the RPA on formation and cohesion (on r²SCAN's orbitals) gives SrIBr2 (C2/m) a cohesive energy in the random-phase approximation of 3.04 eV atom⁻¹ and an E_f (RPA) of -1.78 eV atom⁻¹.

the RPA on formation and cohesion (on r²SCAN's orbitals) predicts that Li4B2O5 (C2/c) has a cohesive energy in the random-phase approximation of 5.13 eV atom⁻¹ and an E_f (RPA) of -2.48 eV atom⁻¹.